sodium strontium protactinium oxide Na3Sr2PaO6 [C2/m, #12]
functional: DFT-r2SCAN
electron mass 6° off the a-axis: 13 m_e
electron effective mass along b: 17 m_e
electron effective mass along a direction 6° from the reciprocal axis c*: 44 m_e

anti-Ruddlesden-Popper Ca4Sb2O [I4/mmm]
functional: r2SCAN+rVV10
number of 5s electrons per antimony atom in filled states: 1.8
VBM-referenced center of mass of the occupied Sb 5s partial DOS: -8.39 eV
number of 5p electrons per antimony atom in filled states: 5.0
VBM-referenced center of mass of the occupied Sb 5p partial DOS: -1.46 eV
number of 2p electrons per oxygen atom in filled states: 5.4
VBM-referenced center of mass of the occupied O 2p partial DOS: -3.81 eV